Crystal & Space group & Case & Method & Remark & Result & experimental value \\
\hline
Sc3Pt3Zn & Cmcm & - & DFT-r2SCAN & - & Sc 3d contribution to N(EF) in states per eV per Sc atom 0.85; Pt 5d contribution to N(EF) in states per eV per Pt atom 0.14; Zn 3d contribution to N(EF) in states per eV per Zn atom 0.008 & - \\
rhombohedral Sr3VPO8 & R3m & - & DFT-HSE06 & - & wavenumber of the lowest-lying optical phonon at the Brillouin zone centre (negative if imaginary) -73.47 cm⁻¹ & - \\
tetragonal Y5IrTe4 & I4/mmm & 193Ir Mössbauer spectrum & r2SCAN+rVV10 & - & Ir isomer shift relative to Ir metal 3.12 mm/s & - \\
monoclinic Fe2Pt8In & C2/m & - & DFT-r2SCAN & - & Fe-site μ_spin magnitude (incl. SOC) 3.44 μB; total spin magnetization with SOC 8.40 μB per formula unit & - \\
CaTi2O5 & Pbam & La on Ca's site & r2SCAN with HSE06 band edges & further charges may be stable; Its formation energy is below zero at every Fermi level, so either the crystal takes up this defect in bulk, or a competing phase that would limit it isn't listed & ZPL position for hole capture by a center of charge 0 3.69 eV; lattice relaxation energy for hole capture by the 0 charge state 0.58 eV; average phonon energy for hole capture in charge state 0 84 meV; HR factor S, lower limit (h⁺ capture, charge state 0) 6.9; crossing-point barrier for nonradiative multiphonon hole capture by the center in charge state 0 4.16 eV; emission peak energy for radiative hole capture in charge state 0 3.11 eV & - \\
cubic SrN2O6 (100)/cubic AlAs (100) interface & - & - & r2SCAN+rVV10 & - & interface separation energy 0.970 J/m2; shortest nearest-neighbor distance across the interface 1.88 Å; interfacial dipole -1.58 eV & - \\
monoclinic RbScI4 & C2/c & - & r2SCAN+rVV10 & - & formation energy relative to the convex hull 65 meV/atom; cohesive energy (E_coh) 3.29 eV atom⁻¹; mass density 3.44 g/cm3; formation energy with SOC -1.459 eV atom⁻¹ & - \\
wurtzite MgS & P63mc & - & DFT-r2SCAN & signs depend on the cell's orientation & ionic Pockels tensor component r33^ion 1.44 pm/V; ionic Pockels tensor component r13^ion -0.51 pm/V; ionic Pockels tensor component r51^ion -0.44 pm/V & - \\
tetragonal Pd9Pt2Sb & P4/mmm & 121Sb Mössbauer spectrum & DFT-r2SCAN & - & Sb isomer shift δ (vs. InSb) 1.36 mm/s; signed quadrupole coupling constant (QCC) of Sb 1.46 mm/s; Vzz at the Sb nucleus -3.33 ×10²¹ V/m²; ηQ(Sb) 0.00 & - \\
trigonal Sc9In3O2 & P-3m1 & - & DFT-r2SCAN & - & computed bandgap energy 0.00 eV & - \\
tetragonal Pd5AuIn4 & P4/mmm & - & DFT-PBEsol & - & E_form -0.46 eV atom⁻¹ & - \\
monoclinic BaZrWN4 & P21/m & - & DFT-r2SCAN & - & n(N 2p) per atom summed over filled states 4.2; barycentre of the filled part of the N 2p band referenced to the valence band edge Ev -2.35 eV & - \\
trigonal YInHfTe5 & P31m & - & r2SCAN+rVV10 & - & mass density 6.31 g/cm3; E_compound − E_competing phases 56 meV/atom; cohesive energy (E_coh) 4.24 eV atom⁻¹ & - \\
triclinic Ca2V2O7 & P-1 & gap: HSE06, wavelength: 589, thickness: 500 & r2SCAN with independent particles and HSE06's gap, at 589 nm & - & real part of the refractive index at 589 nm (provided the direct gap exceeds the photon energy) 2.05; birefringence at 589 nm (if below the direct band gap) 0.099 & - \\
monoclinic Ac3Si2S8I & C2/c & S_Si, at the allowed chemical potentials that minimize its formation energy & r2SCAN+rVV10 with HSE06 band edges & further charges may be stable & E_form (EF at midgap) 2.42 eV & - \\
amorphous Ti0.6Al0.4O1.8 on GaN & - & - & r2SCAN with hybrid band edges & a learned potential made the glass & hole barrier from the semiconductor into the insulator 1.091 eV & - \\
hexagonal HfAu6Zn6 & P6/mmm & - & DFT-r2SCAN & - & ηQ(Hf) 0.00; Vzz at the Zn nucleus 2.03 ×10²¹ V/m²; ηQ(Zn) 0.33 & - \\
cubic BAs & - & -1% axial strain in the [001] direction & evGW0@r2SCAN & - & computed minimum direct band gap 4.205 eV & unstrained BAs (F-43m): smallest direct gap 4.12 eV (298 K, ellipsometry) \\
orthorhombic BaSr3Sn2 & Pmc21 & - & DFT-HSE06 & - & computed bandgap energy 0.59 eV & - \\
AlB2-type ThNi2 (10-11)/trigonal GeO2 (10-10) interface & - & - & r2SCAN+rVV10 & this method failed a lab check: work of separation & interface separation energy 3.84 J/m2 & - \\
rhombohedral Sc8C3OS4 & R-3m & - & r2SCAN+rVV10 & - & E_form -1.89 eV atom⁻¹ & - \\
orthorhombic BaCaIr2Ge6 & Amm2 & pressurized to 9 GPa & MACE-MPA-0 (machine-learned potential) & without LO-TO splitting & highest Γ-point phonon frequency 271 cm⁻¹ & - \\
CsPrZnTe3 & Cmcm & - & r2SCAN+rVV10 & - & elastic stiffness constant C44 3.9 GPa; elastic stiffness constant C55 16.5 GPa; elastic stiffness constant C66 15.6 GPa & - \\
BaCuInSn2 & Imm2 & - & DFT-r2SCAN & - & ε″ (interband, 0.5 eV) 70; ε″ (interband, 0.75 eV) 37; ε″ (interband, 1 eV) 19; ε″ (interband, 1.25 eV) 21; ε″ (interband, 1.5 eV) 24; ε″ (interband, 2 eV) 24 & - \\